- EuOI (space group P4/nmm, #129): r²SCAN+rVV10 bulk modulus 33 GPa
- Rb3CdB5O10 (space group P21/c, #14): DFT-r2SCAN bulk modulus 31 GPa
- AlVW (space group P3m1): DFT-PBEsol bulk modulus 207 GPa
- SrAg2SiSe3S (space group P1): r²SCAN+rVV10 bulk modulus 48 GPa
- V2MnGa (space group Immm): DFT-r2SCAN bulk modulus 102 GPa
- BaSr3Pd (space group Pm-3m, #221): DFT (LDA) bulk modulus 23 GPa
- SrMg2SnGe (space group I4mm): DFT-r2SCAN bulk modulus 46 GPa
- NiRhIr2 (space group I-4m2, #119): DFT-r2SCAN bulk modulus 303 GPa